{"compound": "K₃Ba(C₂)(CN)₃", "space_group": "Amm2, No. 38", "method": "derived from G₀W₀@HSE06", "E_g(G0W0) − E_g(HSE06) [eV]": 2.08}
{"compound": "Rb₂Sn₂O₃", "space_group": "R3̄m, No. 166", "system": "start: HSE06", "method": "derived from G₀W₀@HSE06", "E_g(G0W0) − E_g(HSE06) [eV]": 0.98}
{"compound": "beta-strontium imide", "system": "start: HSE06", "method": "derived from G₀W₀@HSE06", "E_g(G0W0) − E_g(HSE06) [eV]": 0.96}
{"compound": "RbYCdO₃", "space_group": "Cmcm, No. 63", "system": "start: HSE06", "method": "derived from G₀W₀@HSE06", "E_g(G0W0) − E_g(HSE06) [eV]": 1.07}
{"compound": "Rb₃SbO₂Cl₄", "space_group": "P4/mbm, No. 127", "system": "start: HSE06", "method": "derived from G₀W₀@HSE06", "E_g(G0W0) − E_g(HSE06) [eV]": 0.86}